With PBE, we obtain for AgCsF3 perovskite (space group I4/mcm, #140) a unit cell volume of 380.2 Å³, a number of atoms in the cell of 20 and a volume per atom of 19.01 Å³.
Calculations on K3Ba2La3Pt4Zn4C12 (space group P3m1) with r²SCAN+rVV10 yield a unit cell volume of 572.9 Å³ and a number of formula units Z of 1.